Calculated properties

Within r2SCAN, palladium tin telluride (Pd3Sn2Te2) (P21/c) is found to have a Pd 4d PDOS at EF (states/eV/Pd atom) of 0.24, a Sn 5s PDOS at EF (states/eV/Sn atom) of 0.094, a Sn 5p PDOS at EF (states/eV/Sn atom) of 0.28, a Te 5s PDOS at EF (states/eV/Te atom) of 0.047 and a Te 5p PDOS at EF (states/eV/Te atom) of 0.41.

Within r2SCAN, SrPt2Ga (R-3m) is found to have a Sr 4d PDOS at EF (states/eV/Sr atom) of 0.28, a Pt 5d PDOS at EF (states/eV/Pt atom) of 0.22, a Ga 4s PDOS at EF (states/eV/Ga atom) of 0.050 and a Ga 4p PDOS at EF (states/eV/Ga atom) of 0.48.

Within r2SCAN, Ni6In2N (P4/mmm) is found to have a Ni 3d PDOS at EF (states/eV/Ni atom) of 0.85, an In 5s PDOS at EF (states/eV/In atom) of 0.059, an In 5p PDOS at EF (states/eV/In atom) of 0.17 and a N 2p PDOS at EF (states/eV/N atom) of 0.43.

LuGa2 intermetallic (Imma) was studied in r2SCAN, where its Lu 5d PDOS at EF (states/eV/Lu atom) equals 0.77, its Lu 4f PDOS at EF (states/eV/Lu atom) equals 0.002, its Ga 4s PDOS at EF (states/eV/Ga atom) equals 0.025 and its Ga 4p PDOS at EF (states/eV/Ga atom) equals 0.20.

gadolinium tin oxide (Gd8Sn3O8) (C2/m) was studied in r2SCAN, where its Gd 5d PDOS at EF (states/eV/Gd atom) equals 0.044, its Gd 4f PDOS at EF (states/eV/Gd atom) equals 0.007, its Sn 5s PDOS at EF (states/eV/Sn atom) equals 0.014, its Sn 5p PDOS at EF (states/eV/Sn atom) equals 0.17 and its O 2p PDOS at EF (states/eV/O atom) equals 0.006.

palladium phosphide (Pd13P2) (P-1) was studied in r2SCAN, where its Pd 4d PDOS at EF (states/eV/Pd atom) equals 0.36 and its P 3p PDOS at EF (states/eV/P atom) equals 0.28.

Within r2SCAN, MoPd4Pt3 intermetallic (Pmmn) is found to have a Mo 4d PDOS at EF (states/eV/Mo atom) of 1.15, a Pd 4d PDOS at EF (states/eV/Pd atom) of 0.81 and a Pt 5d PDOS at EF (states/eV/Pt atom) of 0.64.

Within r2SCAN, CaPdAu5 intermetallic (I-4m2) is found to have a Ca 3d PDOS at EF (states/eV/Ca atom) of 0.14, a Pd 4d PDOS at EF (states/eV/Pd atom) of 0.25 and an Au 5d PDOS at EF (states/eV/Au atom) of 0.085.

BaIrCu2 intermetallic (R3m) was studied in r2SCAN, where its Ba 5d PDOS at EF (states/eV/Ba atom) equals 0.18, its Ir 5d PDOS at EF (states/eV/Ir atom) equals 0.71 and its Cu 3d PDOS at EF (states/eV/Cu atom) equals 0.19.

Within r2SCAN, AgMgSn2Se4 (P2/m) is found to have an Ag 4d PDOS at EF (states/eV/Ag atom) of 0.071, a Sn 5s PDOS at EF (states/eV/Sn atom) of 0.18, a Sn 5p PDOS at EF (states/eV/Sn atom) of 0.036 and a Se 4p PDOS at EF (states/eV/Se atom) of 0.21.

MnFe6Co5 intermetallic (Cmmm) was studied in r2SCAN, where its Mn 3d PDOS at EF (states/eV/Mn atom) equals 1.04, its Fe 3d PDOS at EF (states/eV/Fe atom) equals 0.38 and its Co 3d PDOS at EF (states/eV/Co atom) equals 0.25.

barium manganese copper arsenide (BaMnCuAs2) (I-4m2) was studied in r2SCAN, where its Ba 5d PDOS at EF (states/eV/Ba atom) equals 0.16, its Mn 3d PDOS at EF (states/eV/Mn atom) equals 0.16, its Cu 3d PDOS at EF (states/eV/Cu atom) equals 0.12, its As 4s PDOS at EF (states/eV/As atom) equals 0.010 and its As 4p PDOS at EF (states/eV/As atom) equals 0.36.